{"formula": "CoSnH6", "sg": "R-3", "xc": "r²SCAN", "unit-cell volume (hexagonal axes) [Å³]": 196.2, "number of atoms in the cell": 24}
{"formula": "trigonal Cs8Sn7PoI8O48", "sg": "P312", "xc": "r²SCANh", "cell volume V [Å³]": 1333, "number of atoms in the cell": 72, "volume per atom [Å³]": 18.51}
{"formula": "4H-ZnSe", "xc": "GGA-PBEsol", "unit cell volume [Å³]": 179.6, "number of atoms in the cell": 8}
{"formula": "MoFeGaC", "sg": "P-3m1", "xc": "GGA-PBEsol", "volume of the conventional unit cell [Å³]": 93.35, "number of formula units Z": 2}
{"formula": "tetragonal LiAg2NbSe4", "sg": "P-42m", "xc": "optB88-vdW", "volume of the unit cell (8 atoms) [Å³]": 236.9, "volume per atom [Å³]": 29.62}
{"formula": "monoclinic Ti2Al5", "sg": "C2/m", "xc": "r²SCAN", "unit-cell volume [Å³]": 222.3, "number of formula units Z": 2}
{"formula": "tetragonal Ga2S3", "sg": "I4_1md", "xc": "r²SCAN+rVV10", "conventional cell volume (Z = 4) [Å³]": 477.6, "volume per atom [Å³]": 23.88}
{"formula": "orthorhombic LiAlBr4", "sg": "Cmcm", "xc": "rev-vdW-DF2", "unit cell volume (Z = 4) [Å³]": 662.2}